LaClAt2 in R3m by HSE06+D3 -> unit cell volume (hexagonal axes, Z = 3) 479.5 Å³
W₂B in I4/mcm, No. 140 by r2SCAN meta-GGA -> volume of the conventional unit cell (Z = 4) 147.1 Å³
Na₃BiO₄ in I4̄2m, No. 121 by DFT (PBE) -> unit cell volume (16 atoms) 282.3 Å³
C₃H₆N₂O in I4₁/a, No. 88 by r2SCAN+rVV10 -> volume of the conventional unit cell (96 atoms) 736.3 Å³, volume per atom 7.670 Å³
MgTl₂SnS₄ in I4̄2m, No. 121 by r2SCAN+rVV10 -> cell volume 399.0 Å³, number of atoms in the cell 16
ordered Mo₀.₅W₀.₅ in Cmm2, No. 35 by EAM (force field) -> unit cell volume 189.6 Å³, number of atoms in the cell 12
CsTaP₂O₈ in C2/m, No. 12 by HSE06 hybrid DFT -> volume of the unit cell (Z = 2) 416.9 Å³, volume per atom 17.37 Å³
KLiZnTe₂ in P3m1, No. 156 by SevenNet-l3i5 (machine-learned potential) -> unit cell volume 151.8 Å³, number of formula units Z 1, volume per atom 30.36 Å³
Y₂NbO₅ in R3̄m, No. 166 by r2SCAN meta-GGA -> unit cell volume (hexagonal axes, 24 atoms) 294.7 Å³, volume per atom 12.28 Å³
Zn₂Mo₃O₈ in P6₃mc, No. 186 by r2SCAN+U+rVV10 -> volume of the unit cell 283.4 Å³, number of atoms in the cell 26
In₅GaPb₄ in P4/m, No. 83 by r2SCAN meta-GGA -> conventional cell volume 277.4 Å³, number of formula units Z 1
Pd₅Ag₂Sb in I4/mmm, No. 139 by PET-OMat-S (machine-learned potential) -> unit cell volume 264.5 Å³, number of atoms in the cell 16
PtCu₄Al₂ in R3m, No. 160 by PET-OMAD-S (machine-learned potential) -> cell volume (hexagonal axes) 275.6 Å³, number of atoms in the cell 21
Mg₅Ni₉P₇ in P6̄, No. 174 by r2SCAN meta-GGA -> conventional cell volume (Z = 1) 268.4 Å³
CaSnMoO₆ in P312, No. 149 by DFT (PBE) -> conventional cell volume 123.8 Å³, number of formula units Z 1
YbPd₃B₂ in P6/mmm, No. 191 by SG4 -> conventional cell volume (6 atoms) 79.65 Å³, volume per atom 13.27 Å³
β-HgS in F4̄3m, No. 216 by BLYP+D3(BJ) -> cell volume 206.2 Å³, number of formula units Z 4
Mn₃FeSi₄ in R3, No. 146 by PET-OMat-S (machine-learned potential) -> unit cell volume (hexagonal axes, Z = 3) 272.5 Å³, volume per atom 11.36 Å³
ScGaMgO₄ in R3m, No. 160 by MACE-MPA-0 (machine-learned potential) -> volume of the unit cell (hexagonal axes) 243.7 Å³, number of formula units Z 3
FeZn₅ in R32, No. 155 by HSE06 hybrid DFT (remark: not the ground state) -> volume of the conventional unit cell (hexagonal axes) 262.9 Å³, number of atoms in the cell 18
Li₅Ge₂ in R3̄m, No. 166 by DFT (PBE) -> conventional cell volume (hexagonal axes) 314.2 Å³, number of atoms in the cell 21
CdZn₅O₆ in P3m1, No. 156 by PET-OMat-S (machine-learned potential) -> conventional cell volume 157.2 Å³, number of formula units Z 1
Ba₃Cd₂Sb₂F₄ in I4/mmm, No. 139 by r2SCAN+rVV10 -> unit-cell volume (22 atoms) 526.0 Å³, volume per atom 23.91 Å³
VCo2AlO6 in R3 by MACE-MPA-0 (machine-learned potential) -> unit cell volume (hexagonal axes, Z = 3) 291.1 Å³